r2SCAN+rVV10 predicts that AlInP₂(112) [zincblende (110)] on top of ZnGeAs₂(110), coincidence cell 2 has a work of separation (WoS) of 1.79 J/m2, a shortest interfacial contact distance of 2.33 Å and an interfacial dipole shift of -0.11 eV.